Mg2Co3MnS8 (R-3m); HSE06 hybrid DFT; calculated Eg (one spin channel) 1.96 eV
lithium copper actinium fluoride Li4Cu3AcF12 (Im-3); HSE06 hybrid DFT; calculated Eg (one spin channel) 6.86 eV
barium actinium manganese oxide Ba3AcMn2O8 (Amm2); HSE06 hybrid DFT; calculated Eg (one spin channel) 4.12 eV
silver copper rhodium oxide AgCuRhO4 (Imma); HSE06 hybrid DFT; calculated Eg (one spin channel) 2.88 eV